First-principles data

Mn₃Ga₂O₈ (C2/m) / r2SCAN+U shifted to the HSE06 gap / energy at which direct absorption first reaches 1 per micrometre 3.25 eV / calculated absorption onset energy minus bandgap 0.28 eV / energy at which direct absorption first reaches 10 per micrometre 4.07 eV / coefficient of direct absorption for 589 nm light 0.00 per μm / ideal solar conversion efficiency of a 0.5 micron thick PV cell without phonon-assisted absorption 2.6 %
Hf₂ThO₃I₆ (Cm) / MACE-MPA-0+D3(BJ) (machine-learned potential) / volume 25.1 Å³ per atom
Sn₇Se₅Te₂ (R3̄m) / PET-MAD-S 1.6 (machine-learned potential) / G_VRH 23.68 GPa / E_Hill 60.47 GPa / elastic stiffness c11 74.87 GPa / elastic stiffness c12 25.13 GPa / elastic stiffness c13 35.59 GPa / elastic stiffness c33 64.53 GPa
LiCuScF₆ (P4₂nm) / r2SCAN / volume 11.4 Å³ per atom
ZrGe₂ (P2₁/m) / BEEF-vdW / density of states within about 0.4 eV of the Fermi energy 0.301 states/eV per atom
CrZrF₆ (I4/mmm) / r2SCAN + SOC / orbital moment μ_L of Cr for spins parallel to the c axis -0.039 μ_B
Sr₄SiP₄ (P4₂/nmc), 300 K / r2SCAN+rVV10 / grain-interior phonon thermal conductivity parallel to a at 100 nm grain size 2.2 W/(m K) / b-axis lattice thermal conductivity of a single 100 nm grain 2.2 W/(m K) / κ_L along c in a single 100 nm grain 2.2 W/(m K)
Cd₄Te₃Se (P4̄3m) / r2SCAN+rVV10 and r2SCAN / wavenumber of the most intense Raman band 132 1/cm / percentage contribution of the strongest mode to the total integrated Raman intensity 64 / scattering efficiency of the most intense Raman band 350 ×10⁻⁹ per cm per sr / total Raman scattering efficiency 540 ×10⁻⁹ per cm per sr / average electronic dielectric constant 7.32